r2SCAN+SOC predicts that monoclinic HfZrAu$_4$Cu$_2$Zn$_4$ (space group C2/m) has a computed band-gap energy of 0.00 eV.
r2SCAN gives tetragonal Sr$_2$Pt$_4$Ga$_3$Bi (space group P-4m2) a computed band-gap energy of 0.00 eV.
HSE06 gives orthorhombic Cs$_2$TlTaO$_4$ (space group Imm2) a computed band-gap energy of 4.77 eV.
HSEsol+SOC gives trigonal MgCd$_7$SSe$_7$ (space group P3m1) a computed band-gap energy of 1.41 eV.
HSE06 predicts that monoclinic Pb$_3$Mg$_2$S$_5$ (space group C2/m) (fixed Pb$_3$Cd$_2$S$_5$ cell) has a computed band-gap energy of 1.75 eV.
In the lab, ZnGeAs2 (I-42d) shows a band gap of 1.15 eV (chalcopyrite, at Γ). DD-RSH-CAM with spin-orbit coupling gives chalcopyrite zinc germanium arsenide (space group I-42d) a computed band-gap energy of 1.09 eV.
HSE06 gives orthorhombic Rb$_2$ZrS$_3$ (space group Cmcm) a computed band-gap energy of 2.62 eV.
r2SCAN+D3(BJ) predicts that tetragonal Ag$_3$ScGa$_2$Se$_6$ (space group I-4) has a computed band-gap energy of 1.45 eV.
HSE06 gives orthorhombic Cu$_2$HgGeS$_2$Te$_2$ (space group Fmm2) (remark: doubtful) a computed band-gap energy of 0.48 eV.
r2SCAN gives LaNi4Ge2 (space group R-3m) a computed band-gap energy of 0.00 eV.
BEEF-vdW predicts that orthorhombic Pb$_2$Sn$_2$SSe$_3$ (space group Pmm2) has a computed band-gap energy of 0.24 eV.
HSE03 predicts that orthorhombic Ti$_4$Ta$_4$SiGe$_3$ (space group Amm2) (fixed Zr$_4$Ta$_4$SiGe$_3$ cell) has a computed band-gap energy of 0.00 eV.
HSE06 gives orthorhombic Ba$_3$Bi$_4$ (space group Fdd2) a computed band-gap energy of 0.48 eV.
r2SCAN predicts that orthorhombic Zr$_6$PdZn$_5$ (space group Immm) has a computed band-gap energy of 0.00 eV.
HSE06 gives orthorhombic Na$_3$Pr$_2$YO$_6$ (space group Fddd) (remark: 4f levels left out) a computed band-gap energy of 5.25 eV.
r2SCAN+U predicts that monoclinic CrVCl$_4$ (space group C2/c) has a computed band-gap energy of 1.57 eV.
r2SCAN gives ZrNbSi (space group Pnma) a computed band-gap energy of 0.00 eV.
PBEsol+DMFT predicts that orthorhombic BaCu$_3$O$_4$ (space group Cmmm) (+1% equibiaxial strain in (010)) has a computed band-gap energy of 0.00 eV.
HSE06+D3(BJ) gives tetragonal Ti$_2$NbTe$_2$ (space group I4/mmm) (fixed Hf$_2$NbTe$_2$ cell) a computed band-gap energy of 0.00 eV.
HSE06 predicts that SrBiBSe4 (space group C2/m) has a computed band-gap energy of 1.72 eV.
BEEF-vdW predicts that Fe3Co2 (space group C2/c) has a computed band-gap energy of 0.00 eV.
r2SCAN+rVV10 predicts that orthorhombic NbCr$_2$C$_2$N (space group Amm2) has a computed band-gap energy of 0.00 eV.
HSE06 gives a configurationally random alloy of SrAg$_x$Cu$_{1-x}$As (x = 0.75) (space group P6$_3$/mmc) a computed band-gap energy of 0.52 eV.
LAK predicts that TiMoGe4 (space group Cmmm) has a computed band-gap energy of 0.00 eV.